DFT results

r²SCAN gives TiSi2-type TiGe₂ a ρλ product along the least favorable axis of 15.4 ×10⁻¹⁶ Ω m².